Computed values

Y₃Co₇Al₂ (R3̄m, No. 166) by r²SCAN (remark: metallic, and in good metals electrons carry most of the heat) => Pugh's ductility index (B/G) 2.34, speed of sound (longitudinal) 5.23 km/s, speed of sound (transverse waves) 2.73 km/s, Debye velocity 3.05 km/s, Debye temperature (ΘD) 367 K, amorphous limit of the lattice thermal conductivity 0.97 W/mK
MgCu₅Al₇ (Imm2, No. 44) by r²SCAN (remark: metallic, and in good metals electrons carry most of the heat) => Pugh's ductility index (B/G) 1.94, speed of sound (longitudinal) 6.35 km/s, speed of sound (transverse waves) 3.51 km/s, Debye velocity 3.91 km/s, Debye temperature (ΘD) 480 K, amorphous limit of the lattice thermal conductivity 1.3 W/mK
Ba₂MnTaO₆ (I4/mmm, No. 139) by r2SCAN+U => Pugh's ductility index (B/G) 1.66, speed of sound (longitudinal) 5.96 km/s, speed of sound (transverse waves) 3.45 km/s, Debye velocity 3.83 km/s, Debye temperature (ΘD) 479 K, amorphous limit of the lattice thermal conductivity 1.3 W/mK
PtCu₅Au₄ (P4/mmm, No. 123) by r²SCAN (remark: metallic, and in good metals electrons carry most of the heat) => Pugh's ductility index (B/G) 4.18, speed of sound (longitudinal) 3.83 km/s, speed of sound (transverse waves) 1.63 km/s, Debye velocity 1.84 km/s, Debye temperature (ΘD) 226 K, amorphous limit of the lattice thermal conductivity 0.67 W/mK
Ni₃CuSi₆ (R3̄m, No. 166) by r²SCAN (remark: metallic, and in good metals electrons carry most of the heat) => Pugh's ductility index (B/G) 2.05, speed of sound (longitudinal) 7.11 km/s, speed of sound (transverse waves) 3.87 km/s, Debye velocity 4.31 km/s, Debye temperature (ΘD) 545 K, amorphous limit of the lattice thermal conductivity 1.5 W/mK
MgZrZn₆ (Amm2, No. 38) by r²SCAN (remark: metallic, and in good metals electrons carry most of the heat) => Pugh's ductility index (B/G) 2.07, speed of sound (longitudinal) 4.73 km/s, speed of sound (transverse waves) 2.56 km/s, Debye velocity 2.86 km/s, Debye temperature (ΘD) 338 K, amorphous limit of the lattice thermal conductivity 0.87 W/mK
ScNi₄Pd (F4̄3m, No. 216) by r²SCAN (remark: metallic, and in good metals electrons carry most of the heat) => Pugh's ductility index (B/G) 2.11, speed of sound (longitudinal) 5.87 km/s, speed of sound (transverse waves) 3.16 km/s, Debye velocity 3.53 km/s, Debye temperature (ΘD) 451 K, amorphous limit of the lattice thermal conductivity 1.3 W/mK
IrPSeS3 (C2/m) by r2SCAN+rVV10 => Pugh's ductility index (B/G) 1.93, speed of sound (longitudinal) 3.58 km/s, speed of sound (transverse waves) 1.98 km/s, Debye velocity 2.21 km/s, Debye temperature (ΘD) 239 K, amorphous limit of the lattice thermal conductivity 0.55 W/mK
basic lead chromate (Pb₂CrO₅) (C2/m, No. 12) by r²SCAN => Pugh's ductility index (B/G) 2.96, speed of sound (longitudinal) 2.91 km/s, speed of sound (transverse waves) 1.41 km/s, Debye velocity 1.58 km/s, Debye temperature (ΘD) 186 K, amorphous limit of the lattice thermal conductivity 0.50 W/mK
Cs₂ZrSe₃ (Cmcm, No. 63) by r2SCAN+rVV10 => Pugh's ductility index (B/G) 2.41, speed of sound (longitudinal) 2.84 km/s, speed of sound (transverse waves) 1.47 km/s, Debye velocity 1.64 km/s, Debye temperature (ΘD) 147 K, amorphous limit of the lattice thermal conductivity 0.29 W/mK
CaYPd4 (F-43m) by r²SCAN (remark: metallic, and in good metals electrons carry most of the heat) => Pugh's ductility index (B/G) 2.87, speed of sound (longitudinal) 4.58 km/s, speed of sound (transverse waves) 2.23 km/s, Debye velocity 2.51 km/s, Debye temperature (ΘD) 282 K, amorphous limit of the lattice thermal conductivity 0.71 W/mK
InSb2S4Cl (C2/m) by r2SCAN+rVV10 => Pugh's ductility index (B/G) 1.89, speed of sound (longitudinal) 3.67 km/s, speed of sound (transverse waves) 2.04 km/s, Debye velocity 2.28 km/s, Debye temperature (ΘD) 234 K, amorphous limit of the lattice thermal conductivity 0.51 W/mK